HfNBr (space group Pmmn) | r2SCAN+rVV10 | Hf-projected mean phonon frequency 154 cm⁻¹ | N-projected mean phonon frequency 565 cm⁻¹ | Br-projected mean phonon frequency 116 cm⁻¹
monoclinic sodium thallium bromide Na3TlBr6 (space group P2_1/c) | r2SCAN+rVV10 | Na-projected mean phonon frequency 128 cm⁻¹ | Tl-projected mean phonon frequency 83 cm⁻¹ | Br-projected mean phonon frequency 90 cm⁻¹
monoclinic strontium platinum ruthenium oxide Sr2PtRuO6 (space group C2/m) | r2SCAN meta-GGA | first moment of the normalized phonon density of states 319 cm⁻¹ | TD derived from the average phonon frequency 611 K | maximum phonon gap width Δω_max 112 cm⁻¹ | zero-point energy 59.2 meV per atom | isochoric specific heat capacity (298 K) 0.351 kJ/(kg K)
hexagonal intermetallic ThIrGa (space group P-62m) | r2SCAN meta-GGA | Th-projected mean phonon frequency 94 cm⁻¹ | Ir-projected mean phonon frequency 91 cm⁻¹ | Ga-projected mean phonon frequency 151 cm⁻¹
HfSnO3 (space group R-3) | r2SCAN+rVV10 | Hf-projected mean phonon frequency 158 cm⁻¹ | Sn-projected mean phonon frequency 135 cm⁻¹ | O-projected mean phonon frequency 422 cm⁻¹
rhombohedral Sr7Hf(BO3)6 (space group R-3) | r2SCAN meta-GGA | Sr-projected mean phonon frequency 131 cm⁻¹ | Hf-projected mean phonon frequency 165 cm⁻¹ | B-projected mean phonon frequency 898 cm⁻¹ | O-projected mean phonon frequency 459 cm⁻¹
Y2MoO5 (space group Pnma) | r2SCAN+U | Y-projected mean phonon frequency 199 cm⁻¹ | Mo-projected mean phonon frequency 252 cm⁻¹ | O-projected mean phonon frequency 432 cm⁻¹
tetragonal hafnium titanium platinum antimonide Hf2TiPt4Sb4 (space group I-42m) | r2SCAN meta-GGA | Hf-projected mean phonon frequency 137 cm⁻¹ | Ti-projected mean phonon frequency 242 cm⁻¹ | Pt-projected mean phonon frequency 118 cm⁻¹ | Sb-projected mean phonon frequency 146 cm⁻¹